Computed values

formula & symmetry & functional & result \\
\hline
Gd3ScO6 & Cmc21 & r²SCAN & Gd phonon band center 139 1/cm; Sc phonon band center 304 1/cm; O phonon band center 390 1/cm \\
Ba2LaNbO6 & C2/m & PBEsol & K0 130 GPa \\
Nb4VN5 & P63/mmc & r²SCAN & maximum local moment m_max 1.39 μ_B; magnetization 0.00 T; absolute spin polarisation at the Fermi level 0.00 %; energy gain of the FM state over the most stable alternative spin configuration -157 meV per magnetic atom \\
Ba2UAg2S5 & C2/m & PET-OMat-S+D3(BJ) (machine-learned potential) & K0 51 GPa \\